Computed values

- cubic BAs in F-43m: SCAN volume of the unit cell 109.1 Å³, number of formula units Z 4
- MnTiF6 in R-3: MACE-MPA-0 (machine-learned potential) unit cell volume (hexagonal axes) 389.8 Å³, number of formula units Z 3, volume per atom 16.24 Å³
- In3AlSb4 in Cm: LDA cell volume V (16 atoms) 516.3 Å³
- CaPtAgGe2 in I-4m2: r²SCAN volume of the unit cell (10 atoms) 195.2 Å³